r2SCAN run on K3CS3Cl [R-3c] finished: total spin moment = 0.00 μB per formula unit
r2SCAN+rVV10 run on PdSe [R3̄m, rhombohedral] finished: total spin moment = 0.00 μB per formula unit
r2SCAN+U+rVV10 run on Li₂SrMnCl₈ [P1̄, triclinic] finished: total spin moment = 0.00 μB per formula unit
r2SCAN run on Cu₂Al₃Se [R3̄m, rhombohedral] finished: total spin moment = 0.00 μB per formula unit
r2SCAN+rVV10 run on Ag2CdSnS4 [Pm] finished: total spin moment = 0.00 μB per formula unit
r2SCAN run on TiV₃ [P4/nmm, tetragonal] finished: total spin moment = 0.00 μB per formula unit
BLYP run on Sc₂Ti₂CdSb [I4mm, tetragonal] (remark: another spin order may be lower) finished: total spin moment = 1.26 μB per formula unit
PBEsol run on Ni₃Be₂Si₂ [R3̄m, rhombohedral] finished: total spin moment = 0.00 μB per formula unit
r2SCAN run on Ti₄CoGa₃ [P4/mmm, tetragonal] finished: total spin moment = 0.00 μB per formula unit
r2SCAN+rVV10 run on SrSnN₂ [R3̄m, rhombohedral] finished: total spin moment = 0.00 μB per formula unit
r2SCAN run on FeF₂ [I4/mmm, tetragonal] finished: total spin moment = 0.00 μB per formula unit
r2SCAN run on CdMn3Te4 [P-3m1] (remark: not the ground state) finished: total spin moment = 14.57 μB per formula unit
PBE run on La₃Al [Cmcm, orthorhombic] finished: total spin moment = 0.00 μB per formula unit
r2SCAN run on Tl3Bi2Mn2F13 [P1] (remark: the magnetic order is undecided) finished: total spin moment = 0.00 μB per formula unit
r2SCAN run on KNaNi2F6 [Pmn21] finished: total spin moment = 0.00 μB per formula unit
PBE run on Na₂S₂O₆ [P2₁/c, monoclinic] finished: total spin moment = 0.00 μB per formula unit
HSEsol run on Ga27As26N [P1] finished: total spin moment = 0.00 μB per formula unit
r2SCAN run on PrPdSn [Pnma, orthorhombic] (remark: 4f moments left out) finished: total spin moment = 0.00 μB per formula unit
r2SCAN run on Ca6SnO8 [Fm-3m] finished: total spin moment = 0.00 μB per formula unit
LDA run on CuMoO₄ [C2/c, monoclinic] finished: total spin moment = 0.28 μB per formula unit
r2SCAN run on ReGaSi [Fdd2] finished: total spin moment = 0.00 μB per formula unit
r2SCAN+rVV10 run on Lu₂TaC₂ [P3̄m1, trigonal] finished: total spin moment = 0.00 μB per formula unit
r2SCAN+D4 run on SbSBr [Pnma, orthorhombic] finished: total spin moment = 0.00 μB per formula unit
r2SCAN run on TiTcAl₂ [Fm3̄m, cubic] finished: total spin moment = 0.00 μB per formula unit